Computed values

crystal; symmetry; theory; result
BeClF; P21/c; r2SCANh; "unit cell volume 232.0 Å³; number of formula units Z 4"
Sr2PtH4; #139; DFT-HSE06; "volume of the unit cell 207.0 Å³; number of atoms in the cell 14; volume per atom 14.78 Å³"
AgInPb2; P-6m2; SCAN; "volume of the unit cell 221.2 Å³; number of atoms in the cell 8"
Pd4Cu; #87; DFT-PBEsol; volume of the conventional unit cell (10 atoms) 140.4 Å³
Tl2PdF3Br; #38; DFT-HSE06; "unit cell volume (Z = 2) 331.8 Å³; volume per atom 23.70 Å³"
ZrSi7C8; #156; SevenNet-l3i5 (machine-learned potential); "cell volume V 179.6 Å³; number of atoms in the cell 16"
Ga3SbAs2; #119; PET-OMat-S+D3(BJ) (machine-learned potential); cell volume (Z = 2) 298.3 Å³
Ca4P2O; I4/mmm; PET-OMAD-S (machine-learned potential); "volume of the conventional unit cell (Z = 2) 295.0 Å³; volume per atom 21.07 Å³"
NaIH6; #166; PBEsol+SOC; "unit-cell volume (hexagonal axes, Z = 3) 448.3 Å³; volume per atom 18.68 Å³"
Sr2AlNbO6 (strontium aluminum niobate); #164; DFT-r2SCAN; "conventional cell volume 366.6 Å³; number of atoms in the cell 30"
Hg2CdTe3; I4/mmm; HSEsol; conventional cell volume (Z = 2) 323.2 Å³
MgHgTe2; #115; DFT-r2SCAN; "cell volume 138.4 Å³; number of formula units Z 1"
CaZnGa3; I4mm; DFT-PBEsol; unit cell volume (Z = 2) 187.9 Å³
wurtz-stannite Cu2HgSiS4; -; PET-MAD-S 1.6+D3(BJ) (machine-learned potential); "conventional cell volume 302.1 Å³; number of formula units Z 2"
TiNi2Ga; P4/mmm; vdW-DF-C09; cell volume V (Z = 1) 50.53 Å³
WPd2Ag; #123; SevenNet-l3i5 (machine-learned potential); conventional cell volume (4 atoms) 63.27 Å³
C12H12Cl6Cu2Zr; #11; r2SCAN+rVV10; unit cell volume (66 atoms) 859.3 Å³
ZnCo2MnO4; Amm2; r2SCAN+U; unit cell volume (16 atoms) 205.6 Å³
2H-tungsten diselenide; -; r2SCAN+rVV10; "cell volume 124.1 Å³; number of atoms in the cell 6"
Pb2LaTaO6; #12; DFT-PBEsol; "conventional cell volume 305.2 Å³; number of formula units Z 2"
Na2SbNbO6; P4/mmm; DFT-PBE; volume of the unit cell (10 atoms) 124.4 Å³
zinc-blende CdSe; F-43m; bond-order (force field); unit cell volume (Z = 4) 220.8 Å³
HfPt3Se8; C2/m; rVV10; volume of the conventional unit cell (24 atoms) 565.8 Å³
SrCa2F6; C2/m; PET-MAD-S 1.6+D3(BJ) (machine-learned potential); cell volume V (18 atoms) 256.3 Å³